Simulation summary

crystal & symmetry & method & remark & result \\
\hline
HfSeBr$_{2}$ & R3m, no. 160 & LDA & doubtful: it relaxed to a cell whose proportions differ from the given one's by over 8% & cell volume V (hexagonal axes, 12 atoms) 320.2 Å³ \\
TiMoCN & R3m, no. 160 & r2SCAN & - & cell volume V (hexagonal axes, 12 atoms) 120.4 Å³ \\
iron pyrite (FeS$_{2}$) & - & PBEsol & - & cell volume V 151.3 Å³; number of atoms in the cell 12 \\
Be$_{2}$Ge$_{2}$AsP$_{3}$ & C2, no. 5 & r2SCAN & - & cell volume V (16 atoms) 289.0 Å³ \\
SiTa & P6$_{3}$/mmc, no. 194 & SevenNet-l3i5 (machine-learned potential) & doubtful: it relaxed to a cell whose proportions differ from the given one's by over 8% & cell volume V 65.79 Å³; number of formula units Z 2 \\
L21 Co$_{2}$FeAl & - & PBEsol & - & cell volume V 177.9 Å³; number of formula units Z 4 \\
Ba$_{2}$CaAl & P4/mmm, no. 123 & r2SCAN & - & cell volume V (Z = 1) 179.2 Å³ \\
Ca8NiCu2 & C2/m & r2SCAN+rVV10 & - & cell volume V 732.2 Å³; number of formula units Z 2; volume per atom 33.28 Å³ \\
Fe7Ir & P4/mmm & HSE06 & - & cell volume V 101.9 Å³; number of formula units Z 1 \\
La$_{2}$Zn$_{2}$Al & Cmmm, no. 65 & r2SCAN & - & cell volume V (Z = 2) 244.5 Å³ \\
Ga$_{5}$InN$_{6}$ & Pmm2, no. 25 & PET-OMat-S (machine-learned potential) & - & cell volume V 148.9 Å³; number of formula units Z 1; volume per atom 12.41 Å³ \\
Sr$_{2}$BN$_{2}$I & R-3m, no. 166 & BEEF-vdW & - & cell volume V (hexagonal axes, 18 atoms) 437.7 Å³ \\
CdHg$_{2}$ZnS$_{4}$ & P3m1, no. 156 & optPBE-vdW & - & cell volume V 202.8 Å³; number of atoms in the cell 8 \\
TaZn$_{2}$ & Cmmm, no. 65 & PET-OMat-S (machine-learned potential) & - & cell volume V 187.8 Å³; number of atoms in the cell 12; volume per atom 15.65 Å³ \\
V$_{8}$Pt & I4/mmm, no. 139 & r2SCAN+SOC & - & cell volume V (18 atoms) 240.6 Å³ \\
MgCu$_{2}$VO$_{4}$ & P-6m2, no. 187 & PBE & - & cell volume V (Z = 1) 93.73 Å³; volume per atom 11.72 Å³ \\
CdMgS$_{2}$ & P3m1, no. 156 & PBEsol & - & cell volume V 94.76 Å³; number of formula units Z 1; volume per atom 23.69 Å³ \\
Na$_{2}$WO$_{2}$F$_{4}$ & C2/m, no. 12 & vdW-DF2 & - & cell volume V 284.2 Å³; number of atoms in the cell 18; volume per atom 15.79 Å³ \\
K$_{2}$LaRu$_{2}$O$_{7}$ & I4/mmm, no. 139 & r2SCAN & - & cell volume V 328.3 Å³; number of formula units Z 2 \\
sulvanite Cu$_{3}$VS$_{4}$ & P-43m, no. 215 & PET-OMat-S (machine-learned potential) & - & cell volume V (Z = 1) 158.6 Å³; volume per atom 19.82 Å³ \\
CdSnO3 & Cm & PBEsol & - & cell volume V 250.9 Å³; number of atoms in the cell 20 \\
TlLaSe$_{2}$ & P6$_{3}$/mmc, no. 194 & HSEsol & - & cell volume V (Z = 2) 249.5 Å³ \\
PNO & Cc, no. 9 & PBEsol & - & cell volume V 152.7 Å³; number of formula units Z 4 \\
InGa$_{3}$AlSb$_{5}$ & Cm, no. 8 & PBEsol & doubtful: it relaxed to a cell whose proportions differ from the given one's by over 8% & cell volume V (20 atoms) 598.1 Å³ \\
Ag$_{7}$TeSe$_{3}$ & Cm, no. 8 & r2SCAN & - & cell volume V (22 atoms) 514.1 Å³ \\
Al$_{4}$Si & I4/m, no. 87 & PET-MAD-S 1.6 (machine-learned potential) & - & cell volume V 154.9 Å³; number of atoms in the cell 10 \\
Cd$_{5}$ZnS$_{4}$Se$_{2}$ & P3m1, no. 156 & r2SCAN & - & cell volume V (12 atoms) 306.1 Å³ \\
CuMg$_{30}$GaV$_{16}$O$_{72}$ & P3, no. 143 & r2SCAN & - & cell volume V (Z = 1) 1187 Å³ \\
MgS & P6$_{3}$/mmc, no. 194 & r2SCAN+rVV10 & - & cell volume V (4 atoms) 83.80 Å³ \\
Cs$_{3}$KCd$_{2}$Pb$_{2}$ & Pm, no. 6 & r2SCAN & - & cell volume V 366.8 Å³; number of atoms in the cell 8 \\
FeNi$_{6}$ & Immm, no. 71 & PBEsol & - & cell volume V 146.7 Å³; number of atoms in the cell 14; volume per atom 10.48 Å³ \\
Mg2SiO4 & Fd-3m & SCAN & - & cell volume V 519.0 Å³; number of formula units Z 8 \\